Formula & Symmetry & Method & Result \\
\hline
GePd3PtSi3 & P4mm & GGA-PBEsol & volume of the unit cell 115.6 Å³; number of formula units Z 1 \\
In3Al2GaN6 & C2/m & GGA-PBEsol & volume of the unit cell 254.5 Å³; number of atoms in the cell 24 \\
Cu2GaInSe4 & I-42m & r²SCAN & volume of the unit cell 369.6 Å³; number of formula units Z 2 \\
F11Np2Sr & Ibam & r2SCAN+U & volume of the unit cell 1012 Å³; number of formula units Z 4 \\
BiNSr3 & Pm-3m & PET-MAD-S 1.6 (machine-learned potential) & volume of the unit cell (Z = 1) 142.3 Å³ \\
I6K2MgSr & Cmc2_1 & r²SCAN & volume of the unit cell (Z = 4) 1796 Å³; volume per atom 44.89 Å³ \\
Bi2CaO6 & Pmn2_1 & r²SCAN & volume of the unit cell (18 atoms) 258.7 Å³ \\
fcc Pt & - & r²SCAN & volume of the unit cell 61.29 Å³; number of atoms in the cell 4 \\
OTi6 & P-31m & mBEEF & volume of the unit cell (Z = 1) 106.1 Å³ \\
B2GaInP4 & Amm2 & AM05 & volume of the unit cell 264.8 Å³; number of atoms in the cell 16 \\
F6PTl & Pa-3 & r²SCAN & volume of the unit cell (Z = 4) 475.5 Å³ \\
CGe5PbSi5 & Cm & PET-OMAD-S (machine-learned potential) & volume of the unit cell 492.4 Å³; number of atoms in the cell 24 \\
pyrite-type N2Pd & - & DFT-LDA & volume of the unit cell 109.4 Å³; number of formula units Z 4 \\
Al3GaP4 & P-43m & GFN1-xTB (tight binding) & volume of the unit cell 173.3 Å³; number of formula units Z 1 \\
AlGaIn2O6 & R3 & MACE-MPA-0 (machine-learned potential) & volume of the unit cell (hexagonal axes) 329.8 Å³; number of atoms in the cell 30 \\
CrF2 & P2_1/c & r2SCAN+U+rVV10 & volume of the unit cell (6 atoms) 76.92 Å³ \\
GaIn3S4 & Pm & PET-OMAD-S (machine-learned potential) & volume of the unit cell 178.6 Å³; number of atoms in the cell 8 \\
FeHf5Mn4 & P4/mmm & GGA-PBEsol & volume of the unit cell (10 atoms) 150.9 Å³ \\
AsCuGeSe & R3m & r²SCAN & volume of the unit cell (hexagonal axes) 260.9 Å³; number of atoms in the cell 12 \\
MgNbOsGa & F-43m & HSE & volume of the unit cell 244.6 Å³; number of formula units Z 4 \\
AuPbAlAs2 & Pmmm & PBE+D3(BJ) & volume of the unit cell (5 atoms) 137.3 Å³; volume per atom 27.46 Å³ \\
SnGeO4 & P21/c & rigid-ion Morse (force field) & volume of the unit cell 127.4 Å³; number of atoms in the cell 12; volume per atom 10.62 Å³ \\
BaCaO2 & P-6m2 & r2SCAN+D3(BJ) & volume of the unit cell (4 atoms) 68.15 Å³; volume per atom 17.04 Å³ \\
Al2GaInO6 & P-6m2 & MACE-MPA-0 (machine-learned potential) & volume of the unit cell 112.2 Å³; number of atoms in the cell 10 \\